Computed values

Formula & Space group & Method & Calculated density [g/cm^3] & Energy of cohesion [eV per atom] \\
\hline
Sc$_2$Ti$_2$O$_7$ & C2/m & r2SCAN meta-GGA & 3.43 & 6.95 \\